Calculated properties

Within r2SCAN, orthorhombic K2AuSb in Cmcm is found to have a net magnetic moment of 0.00 μB/formula unit.

Within r2SCAN, tetragonal FeNi6Ga in P4/mmm is found to have a net magnetic moment of 6.21 μB/formula unit.